First-principles data

FeOs2O6 (C2) | r²SCAN+U | net magnetic moment 4.01 μB per formula unit
SrSiF (R-3m) | r²SCAN+rVV10 | net magnetic moment 0.00 μB per formula unit
TiPt5Al (P4/mmm) | r²SCAN | net magnetic moment 0.00 μB per formula unit
HfZr3Co4Pd4In4 (P-43m) | r²SCAN (remark: another spin order may be lower) | net magnetic moment 7.02 μB per formula unit